DFT results

ScRbP$_2$S$_7$ (space group C2)
functional: r2SCAN+rVV10
Rb 4p electron count per atom (filled states): 6.0
VBM-referenced center of mass of the occupied Rb 4p partial DOS: -9.93 eV
Sc 3d electron count per atom (filled states): 1.6
P 3p electron count per atom (filled states): 2.8
S 3p electron count per atom (filled states): 4.6
VBM-referenced center of mass of the occupied S 3p partial DOS: -2.15 eV

LaMg4Pd2 (space group Cmmm)
functional: r2SCAN meta-GGA
La 5d electron count per atom (filled states): 2.2
normalized first moment of the occupied La 5d projected density of states about E$_F$: -2.09 eV
La 4f electron count per atom (filled states): 0.1
normalized first moment of the occupied La 4f projected density of states about E$_F$: -1.86 eV
Pd 4d electron count per atom (filled states): 9.5
normalized first moment of the occupied Pd 4d projected density of states about E$_F$: -3.22 eV